{"formula": "PrEu2", "sg": "I4/mmm, No. 139", "xc": "DFT-r2SCAN", "remark": "4f moments left out", "net magnetic moment [μB/formula unit]": 0.00}
{"formula": "MgIn5S8", "sg": "F-43m, No. 216", "xc": "DFT-r2SCAN", "total magnetic moment [μB per formula unit]": 0.00}
{"formula": "Rh2BeH2", "sg": "I4/mmm, No. 139", "xc": "DFT-PBEsol", "net moment [μB/formula unit]": 0.00}
{"formula": "CrMoIr8", "sg": "P4/m, No. 83", "xc": "BEEF-vdW", "remark": "another spin order may be lower", "total magnetic moment [μB/formula unit]": 1.66}
{"formula": "W3TeSe5", "sg": "C2/m", "xc": "r2SCAN+rVV10", "magnetic moment [μB per formula unit]": 0.00}
{"formula": "CaFeGa", "sg": "P-3m1", "xc": "DFT-PBE", "total spin moment [μB/formula unit]": 0.00}
{"formula": "L12 MnPt3", "xc": "DFT-PBEsol", "net moment per formula unit [μB]": 4.16}
{"formula": "ZnC2H5Cl", "sg": "Pmn21", "xc": "r2SCAN+rVV10", "net magnetic moment [μB/formula unit]": 0.00}
{"formula": "Fe2P3O10Cl", "sg": "Pmn21, No. 31", "xc": "DFT-r2SCAN", "total magnetic moment per formula unit [Bohr magnetons]": 0.00}
{"formula": "Ag2MgO2", "sg": "P-3m1, No. 164", "xc": "DFT-r2SCAN", "remark": "the magnetic order is undecided", "magnetic moment [μB per formula unit]": 0.36}
{"formula": "La2Fe17", "sg": "R-3m, No. 166", "xc": "DFT-r2SCAN", "magnetic moment [μB per formula unit]": 43.85}
{"formula": "NbCo4Al3Ge", "sg": "R3m, No. 160", "xc": "DFT-r2SCAN", "magnetic moment [μB per formula unit]": 0.38}
{"formula": "TlNbSBr4", "sg": "C2", "xc": "DFT-r2SCAN", "net magnetic moment [μB/formula unit]": 0.00}
{"formula": "ScGaN2", "sg": "P3m1, No. 156", "xc": "r2SCAN+rVV10", "magnetic moment per formula unit [μB]": 0.00}
{"formula": "Mn3GaN", "sg": "Pm-3m", "xc": "DFT-r2SCAN", "total magnetic moment [μB per formula unit]": 3.46}
{"formula": "Rb2N2Cl", "sg": "Pmmm", "xc": "DFT-r2SCAN", "total magnetic moment per formula unit [μB]": 0.00}
{"formula": "ReCoIr6", "sg": "P4/nmm, No. 129", "xc": "DFT-r2SCAN", "magnetic moment [μB/formula unit]": 0.00}
{"formula": "TlCuHfS3", "sg": "Cmcm, No. 63", "xc": "r2SCAN+rVV10", "magnetic moment per formula unit [μB]": 0.00}
{"formula": "Mn2Fe2B", "sg": "Pbcm, No. 57", "xc": "DFT-r2SCAN", "remark": "the magnetic order is undecided", "total magnetic moment [μB per formula unit]": 0.00}
{"formula": "cubic RbMgF3", "xc": "DFT-r2SCAN", "magnetic moment per formula unit [μB]": 0.00}
{"formula": "PbTiO3", "sg": "R3m, No. 160", "xc": "DFT-HSE06", "net magnetic moment [μB/formula unit]": 0.00}
{"formula": "orthorhombic HoFeO3", "xc": "BLYP", "remark": "in its own antiferromagnetic order; 4f moments left out", "net moment per formula unit [μB]": 0.00}
{"formula": "Co4Mn4Si7PN16", "sg": "P-4, No. 81", "xc": "DFT-r2SCAN", "net magnetic moment [μB/formula unit]": 9.00}
{"formula": "Ag6V2F9", "sg": "P1, No. 1", "xc": "r2SCAN+U", "net magnetic moment [μB/formula unit]": 3.86}
{"formula": "Pd3Ni", "sg": "C2/c, No. 15", "xc": "DFT-r2SCAN", "remark": "another spin order may be lower", "net moment [μB/formula unit]": 2.01}
{"formula": "Ba3LaIn4", "sg": "P4/mmm, No. 123", "xc": "DFT-r2SCAN", "magnetic moment [μB/formula unit]": 0.00}
{"formula": "Mn(C3H6O)2(SCN)2", "sg": "P-1, No. 2", "xc": "r2SCAN+rVV10", "total magnetic moment [μB/formula unit]": 0.00}
{"formula": "W3O8", "sg": "Cmmm, No. 65", "xc": "r2SCAN+U", "total magnetic moment [μB/formula unit]": 2.00}
{"formula": "AgSn4", "sg": "Ccce, No. 68", "xc": "DFT-r2SCAN", "magnetic moment per formula unit [μB]": 0.00}
{"formula": "CuFeSeS", "sg": "Pmm2, No. 25", "xc": "DFT-r2SCAN", "magnetic moment [μB/formula unit]": 0.00}
{"formula": "In3V2NiSe6", "sg": "P-62m, No. 189", "xc": "DFT-PBEsol", "remark": "another spin order may be lower", "total magnetization [μB per formula unit]": 2.56}
{"formula": "BiZn2RhO5", "sg": "Pmmm, No. 47", "xc": "r2SCAN+rVV10", "magnetic moment [μB/formula unit]": 0.00}